Computed values

MgCoSi (Cmcm)
functional: r²SCAN
cell volume V: 313.7 Å³
number of atoms in the cell: 24

Hg3Cd3P2Cl6 (P-3m1)
functional: r²SCAN+rVV10
cell volume V: 364.0 Å³
number of atoms in the cell: 14

CdSc2O4 (Fd-3m)
functional: r²SCAN
cell volume V: 727.4 Å³
number of formula units Z: 8

ScNi2In (Fm-3m)
functional: HSE
cell volume V (16 atoms): 242.4 Å³

Al4PAsSb2 (Amm2)
functional: PET-OMat-S (machine-learned potential)
cell volume V (16 atoms): 415.5 Å³

CdI2-type zirconium ditelluride
functional: rVV10
cell volume V (3 atoms): 94.80 Å³
volume per atom: 31.60 Å³

LaMgPt4Al2 (R-3m)
functional: r²SCAN
cell volume V (hexagonal axes, 24 atoms): 428.9 Å³
volume per atom: 17.87 Å³

Ti2Al2CN (Imm2)
functional: r²SCAN+SOC
cell volume V (Z = 2): 146.0 Å³